Li2AlF5 (space group Cmcm) by r2SCAN meta-GGA → Bader partial charge averaged over Li sites 0.92 e, Bader partial charge averaged over Al sites 2.64 e, Bader partial charge averaged over F sites -0.90 e
Ta7Nb2Pd (space group P-1) by r2SCAN meta-GGA → Bader partial charge averaged over Ta sites 0.10 e, Bader partial charge averaged over Nb sites 0.17 e, Bader partial charge averaged over Pd sites -1.07 e
Na3NiOs2O9 (space group P-3m1) by r2SCAN+U → Bader partial charge averaged over Na sites 0.91 e, Bader partial charge averaged over Ni sites 1.48 e, Bader partial charge averaged over Os sites 2.68 e, Bader partial charge averaged over O sites -1.06 e
Ni2PtCu (space group I-4m2) by r2SCAN meta-GGA → Bader partial charge averaged over Ni sites 0.23 e, Bader partial charge averaged over Pt sites -0.70 e, Bader partial charge averaged over Cu sites 0.23 e
Pd2CuAl (space group P4/mmm) by r2SCAN meta-GGA → Bader partial charge averaged over Pd sites -0.95 e, Bader partial charge averaged over Cu sites 0.09 e, Bader partial charge averaged over Al sites 1.82 e
hexagonal DyH3 by r2SCAN meta-GGA → Bader partial charge averaged over Dy sites 1.89 e, Bader partial charge averaged over H sites -0.63 e
MgMnB14 (space group Imma) by r2SCAN meta-GGA → Bader partial charge averaged over Mg sites 1.72 e, Bader partial charge averaged over Mn sites 1.12 e, Bader partial charge averaged over B sites -0.20 e
Ca2Pt2Bi (space group C2/c) by r2SCAN meta-GGA → Bader partial charge averaged over Ca sites 1.40 e, Bader partial charge averaged over Pt sites -1.25 e, Bader partial charge averaged over Bi sites -0.31 e
NaTlCa2Cl6 (space group R3) by r2SCAN+rVV10 → Bader partial charge averaged over Na sites 0.89 e, Bader partial charge averaged over Tl sites 0.76 e, Bader partial charge averaged over Ca sites 1.60 e, Bader partial charge averaged over Cl sites -0.81 e
Zn2GeS4 (space group I-42m) by r2SCAN meta-GGA → Bader partial charge averaged over Zn sites 0.97 e, Bader partial charge averaged over Ge sites 1.44 e, Bader partial charge averaged over S sites -0.84 e
HfTe5 (space group Cmcm) by r2SCAN+rVV10 → Bader partial charge averaged over Hf sites 1.75 e, Bader partial charge averaged over Te sites -0.35 e
RbLaMgSe3 (space group Cmcm) by r2SCAN+rVV10 → Bader partial charge averaged over Rb sites 0.82 e, Bader partial charge averaged over La sites 1.85 e, Bader partial charge averaged over Mg sites 1.63 e, Bader partial charge averaged over Se sites -1.43 e